DFT results

Q: What does r²SCAN give for LaIrBN (P4/nmm)?
A: The V_zz(La) is -10.4 ×10²¹ V/m², the electric field gradient asymmetry η at the lanthanum nucleus is 0.00, the magnitude of the La quadrupole coupling constant is 52.0 MHz, the highest-frequency La NQR line is 11.1 MHz and the electric field gradient asymmetry η at the boron nucleus is 0.00.

Q: What does r²SCAN give for Mn2Zn5 (C2/c)?
A: The V_zz(Mn) is 1.42 ×10²¹ V/m², the electric field gradient asymmetry η at the manganese nucleus is 0.36, the magnitude of the Mn quadrupole coupling constant is 11.3 MHz and the highest-frequency Mn NQR line is 3.31 MHz.

Task: estimate the r²SCAN result for CaYbGe2N4 (I-4).
Answer: V_zz(Ca) 5.40 ×10²¹ V/m², electric field gradient asymmetry η at the calcium nucleus 0.00, magnitude of the Ca quadrupole coupling constant 5.32 MHz, highest-frequency Ca NQR line 1.14 MHz, V_zz(N) 4.18 ×10²¹ V/m² and electric field gradient asymmetry η at the nitrogen nucleus 0.31

Q: What does r²SCAN give for Y2RuRhGe2 (Pmc21)?
A: The V_zz(Ru) is 6.17 ×10²¹ V/m², the electric field gradient asymmetry η at the ruthenium nucleus is 0.35, the magnitude of the Ru quadrupole coupling constant is 68.6 MHz, the highest-frequency Ru NQR line is 20.1 MHz, the V_zz(Rh) is 3.90 ×10²¹ V/m² and the electric field gradient asymmetry η at the rhodium nucleus is 0.47.

Task: estimate the r²SCAN result for PdAg4Au3 (C2/m).
Answer: V_zz(Pd) 2.65 ×10²¹ V/m², electric field gradient asymmetry η at the palladium nucleus 0.82, magnitude of the Pd quadrupole coupling constant 42.3 MHz and highest-frequency Pd NQR line 11.5 MHz

Task: estimate the r²SCAN+rVV10 result for LiTeO2Br (P21/m).
Answer: V_zz(Br) -7.47 ×10²¹ V/m², electric field gradient asymmetry η at the bromine nucleus 0.91, magnitude of the Br quadrupole coupling constant 55.8 MHz and highest-frequency Br NQR line 31.5 MHz

Q: What does r²SCAN+rVV10 give for Y6AlTe3Se2 (C2/m)?
A: The V_zz(Al) is 1.16 ×10²¹ V/m², the electric field gradient asymmetry η at the aluminum nucleus is 0.35, the magnitude of the Al quadrupole coupling constant is 4.13 MHz, the highest-frequency Al NQR line is 1.21 MHz, the V_zz(Se) is 0.46 ×10²¹ V/m² and the electric field gradient asymmetry η at the selenium nucleus is 0.78.

Task: estimate the r²SCAN result for Sc2AuGa (P4/mmm).
Answer: V_zz(Sc) 0.10 ×10²¹ V/m², electric field gradient asymmetry η at the scandium nucleus 0.00, magnitude of the Sc quadrupole coupling constant 0.543 MHz, highest-frequency Sc NQR line 0.116 MHz, V_zz(Ga) -3.51 ×10²¹ V/m² and electric field gradient asymmetry η at the gallium nucleus 0.00